CoO7P2Sr [P2_1/c], at 600 K | r2SCAN+U | lattice contribution to the thermal conductivity along a within one grain of size 100 nm 1.4 W m-1 K-1 | b-axis lattice thermal conductivity of a single 100 nm grain 1.5 W m-1 K-1 | intragrain lattice thermal conductivity along c for a grain size of 100 nm 1.3 W m-1 K-1
NaYO2 [C2/c], (24-1) surface, ending in NaYO2 over NaYO2 | r2SCAN | position of filled surface states above the valence band edge 0.28 eV | bulk CBM minus lowest unoccupied surface-state energy 1.01 eV | mean of the two principal surface stresses (tension positive) 1.7 N/m
Al2AsAu5Sr [Pmn2_1] | r2SCAN | volume 19.8 A^3/atom
Al2CuNiRu [I4mm] | MVS | mean density of states in a window of roughly ±0.2 eV centred on E_F 0.415 states/eV per atom
Br4C2S2 [P2_1/c], on the lattice of C2Cl4S2 | rVV10 (remark: without LO-TO splitting) | top zone-centre optical mode 768 cm^-1
Sm3FeAlS7 [P63] | r2SCAN | K_0 66 GPa
cubic ceria | r2SCAN | ρ_calc 7.11 g/cm^3 | energy relative to competing phases -129 meV/atom | cohesive energy (E_coh) 6.94 eV atom⁻¹; vs experiment: density 7.3 g/cm³ (approximate)
AlBaGa2Zn [I-4m2] | SOGGA | ΔE_f -0.38 eV atom⁻¹
MnFeO3 [Ibca] | r2SCAN+U | ΔE_f -1.84 eV atom⁻¹
InN(11-20)/orthorhombic SrZrO3(010) | r2SCAN+rVV10 with HSE06 band edges | valence band lineup (InN measured from SrZrO3) 1.67 eV | conduction band lineup (InN measured from SrZrO3) -2.95 eV
Ga6InMg12 [R-3] | r2SCAN | number of 5s electrons per indium atom in filled states 1.6 | band center ε_5s − E_F of occupied In states -5.88 eV | number of 5p electrons per indium atom in filled states 3.6 | band center ε_5p − E_F of occupied In states -2.59 eV | number of 4s electrons per gallium atom in filled states 1.6 | band center ε_4s − E_F of occupied Ga states -5.89 eV
Ag2Cu2Ni3 [I4mm] | r2SCAN | volume 12.7 A^3/atom
Ag10CaZn2 [Fmmm] | r2SCAN | Ca 3d contribution to N(E_F) in states per eV per Ca atom 0.41 | Ag 4d contribution to N(E_F) in states per eV per Ag atom 0.036 | Zn 3d contribution to N(E_F) in states per eV per Zn atom 0.007
S5Sn2 [C2/m] | HSE06 | computed minimum vertical band gap 1.739 eV
skutterudite iridium triarsenide, O substitutional on As (O_As), in the growth that favours it most | r2SCAN with HSE06 band edges | formation energy (charge +1, Fermi level at VBM) 2.86 eV | formation energy (charge 0, Fermi level at VBM) 2.40 eV | formation energy (charge -1, Fermi level at VBM) 2.41 eV | formation energy (charge -2, Fermi level at VBM) 3.30 eV | formation energy (charge -3, Fermi level at VBM) 4.38 eV
Y8As3PS3 [R-3m] | r2SCAN | band center ε_3p − E_F of occupied P states -3.37 eV | number of 3p electrons per sulfur atom in filled states 4.7 | band center ε_3p − E_F of occupied S states -5.20 eV
P2S6Sr2 [P2_1/c] | r2SCAN | average QTAIM atomic volume of Sr 19.1 Å³ | average QTAIM atomic volume of P 10.8 Å³ | average QTAIM atomic volume of S 30.4 Å³
Ba4BiClTe2 [I4/mmm] | r2SCAN+rVV10 | ab-plane hole mass 0.35 mₑ | m*_h,∥c 0.63 mₑ
FeGa2Rh4Zn [P4/mmm] | r2SCAN | G-modulus 99.4 GPa | Young's modulus (Y) 258 GPa | ν 0.30 | ρ_calc 10.4 g/cm^3 | inverse volume compressibility 214 GPa | universal elastic anisotropy index 0.14
F6LiNiZn [P4_2nm] | r2SCAN+U | E above hull 17 meV/atom | ρ_calc 4.32 g/cm^3
Ba2Cr2CsH11 [I4/mmm] | r2SCAN | net magnetization 0.00 Bohr magnetons per atom
Al3Bi2P [P3m1] | vdW-DF3-opt1 | ΔE_f -0.08 eV atom⁻¹
ordered MgGe0.5Si0.5N2 [Pmn2_1] | r2SCAN | electron density-of-states effective mass 0.32 mₑ | effective DOS N_c (T = 300 K) 4.5e+18 cm^-3 | energy difference between the first and second conduction bands 1.61 eV | effective hole mass 1.6 mₑ | m_dh* 4.5 mₑ | VB effective density of states at 300 K 2.4e+20 cm^-3
CsRb2AsCl6 [P21/c] | r2SCAN+rVV10 | magnitude of e²qQ/h at the Rb site 10.3 MHz | highest Rb NQR frequency 5.36 MHz | electric field gradient V_zz at As -1.25 ×10²¹ V/m² | As quadrupolar asymmetry parameter η_Q 0.62 | magnitude of e²qQ/h at the As site 9.38 MHz | highest As NQR frequency 4.99 MHz